DFT (PBEsol) run on Bi₂Cu₃PS₆ (P3̄m1, trigonal) finished: cell volume V = 213.4 Å³, number of atoms in the cell = 12